Computed values

HSE06 predicts that tetragonal Rh1 Ru4 Ti5(1 0 1) surface (No. 123) (d$_{slab}$ = 12.0 Å) has a calculated band-gap energy of 0.00 eV.
As measured, In2O3 (cubic bixbyite, Ia-3) has a band gap of 2.9 eV (indirect). HSE06 predicts that Rh2O3(II)-type In$_2$O$_3$ has a calculated band-gap energy of 2.54 eV.